Calculated properties

## orthorhombic LiLa$_4$AuO$_8$ (No. 65)
r²SCAN results
unit cell volume (Z = 2): 413.3 Å³

## Nb3WO8 (P2/m)
PBE results
volume of the conventional unit cell: 141.7 Å³
number of atoms in the cell: 12

## orthorhombic Sc$_6$Rh$_5$Ga (No. 71)
r²SCAN results
unit-cell volume (Z = 2): 406.3 Å³
volume per atom: 16.93 Å³

## ZrGeTe3Se (P21/m)
r²SCAN results
unit cell volume: 371.3 Å³
number of formula units Z: 2
volume per atom: 30.94 Å³

## rhombohedral CaPb$_2$Br$_6$ (No. 166)
r2SCAN+rVV10 results
volume of the conventional unit cell (hexagonal axes, 27 atoms): 921.8 Å³

## SnBiSbTe4 (R3m)
rev-vdW-DF2 results
volume of the unit cell (hexagonal axes): 700.9 Å³
number of formula units Z: 3

## SrMg2As2 (P-3m1)
WC results
cell volume V: 123.3 Å³
number of formula units Z: 1
volume per atom: 24.66 Å³

## NaCl-type NaH
r2SCANh results
unit-cell volume: 110.2 Å³
number of formula units Z: 4

## rhombohedral In$_2$Al$_5$As$_4$P$_3$ (No. 160)
PET-MAD-S 1.6 (machine-learned potential) results
unit cell volume (hexagonal axes): 980.7 Å³
number of atoms in the cell: 42
volume per atom: 23.35 Å³

## LiAgGa2Se3Te (P1)
PBEsol results
unit cell volume (Z = 1): 199.5 Å³

## melonite (NiTe$_2$)
LDA results
unit-cell volume (Z = 1): 63.96 Å³
volume per atom: 21.32 Å³

## tetragonal YScSe$_2$ (No. 123)
HISS+SOC results
volume of the conventional unit cell: 87.95 Å³
number of formula units Z: 1